Computed values

Q: What does DFT-r2SCAN give for orthorhombic AlNi2La [No. 59]?
A: The electronic density of states at the Fermi level N(E_F) is 0.49 per eV per atom.

Q: What does DFT-r2SCAN give for tetragonal Zn3PtPd12 [No. 123]?
A: The electronic density of states at the Fermi level N(E_F) is 1.24 per eV per atom.

Q: What does DFT-r2SCAN give for hexagonal Mn3Ta2Si [No. 194]?
A: The electronic density of states at the Fermi level N(E_F) is 0.74 per eV per atom.

Q: What does DFT-r2SCAN give for orthorhombic Au2AgMg [No. 59]?
A: The electronic density of states at the Fermi level N(E_F) is 0.24 per eV per atom.

Task: estimate the DFT-r2SCAN result for tetragonal AgSr2O2F2 [No. 139].
Answer: electronic density of states at the Fermi level N(E_F) 0.077 per eV per atom

Task: estimate the DFT-r2SCAN result for tetragonal In2Ru3La12 [No. 139].
Answer: electronic density of states at the Fermi level N(E_F) 1.07 per eV per atom

Q: What does r²SCAN+rVV10 give for tetragonal Hg3Cs4Br10 [No. 139]?
A: The electronic density of states at the Fermi level N(E_F) is 0.085 per eV per atom.

Q: What does DFT-r2SCAN give for SrAgAu2In [I-4m2]?
A: The electronic density of states at the Fermi level N(E_F) is 0.31 per eV per atom.

Q: What does DFT-r2SCAN give for RuPt [Pmmn]?
A: The electronic density of states at the Fermi level N(E_F) is 0.86 per eV per atom.

Task: estimate the DFT-r2SCAN result for hexagonal Co3SmB2 [No. 191].
Answer: electronic density of states at the Fermi level N(E_F) 0.34 per eV per atom

Q: What does DFT-r2SCAN give for monoclinic AgPd2Ba4 [No. 8]?
A: The electronic density of states at the Fermi level N(E_F) is 0.49 per eV per atom.

Q: What does DFT-r2SCAN give for tetragonal RhMo4V5 [No. 123]?
A: The electronic density of states at the Fermi level N(E_F) is 0.68 per eV per atom.

Task: estimate the DFT-r2SCAN result for rhombohedral Mn4As6S3 [No. 160].
Answer: electronic density of states at the Fermi level N(E_F) 0.29 per eV per atom

Task: estimate the DFT-r2SCAN result for orthorhombic SnMgY [No. 62].
Answer: electronic density of states at the Fermi level N(E_F) 0.46 per eV per atom

Q: What does DFT-r2SCAN give for orthorhombic Al6Ag6Sc [No. 71]?
A: The electronic density of states at the Fermi level N(E_F) is 0.27 per eV per atom.

Q: What does DFT-r2SCAN give for orthorhombic In5Cu2Y [No. 71]?
A: The electronic density of states at the Fermi level N(E_F) is 0.30 per eV per atom.

Q: What does DFT-r2SCAN give for hexagonal GaRuSc [No. 189]?
A: The electronic density of states at the Fermi level N(E_F) is 0.49 per eV per atom.

Q: What does DFT-r2SCAN give for hexagonal Al3CuNb3Si2 [No. 189]?
A: The electronic density of states at the Fermi level N(E_F) is 0.51 per eV per atom.

Task: estimate the DFT-r2SCAN result for CeNiIn [P-62m].
Answer: electronic density of states at the Fermi level N(E_F) 1.41 per eV per atom

Q: What does DFT-r2SCAN give for MnRh4Sn2 [R-3m]?
A: The electronic density of states at the Fermi level N(E_F) is 0.35 per eV per atom.

Q: What does DFT-r2SCAN give for orthorhombic AgCoLa3 [No. 62]?
A: The electronic density of states at the Fermi level N(E_F) is 0.79 per eV per atom.

Q: What does DFT-r2SCAN give for monoclinic Zn4Ca3Si2 [No. 12]?
A: The electronic density of states at the Fermi level N(E_F) is 0.30 per eV per atom.

Task: estimate the r²SCAN+rVV10 result for orthorhombic SnSr2GeTe5 [No. 36].
Answer: electronic density of states at the Fermi level N(E_F) 0.12 per eV per atom

Task: estimate the DFT-r2SCAN result for LaPt2SnSi [P4/nmm].
Answer: electronic density of states at the Fermi level N(E_F) 0.54 per eV per atom